First-principles data

* Ga₂In₂As₃Sb [Amm2, no. 38]: HSE03 volume of the conventional unit cell (16 atoms) 436.4 Å³
* Co₂Hf [Fd3̄m, no. 227]: PET-OMat-S (machine-learned potential) cell volume 323.0 Å³, number of formula units Z 8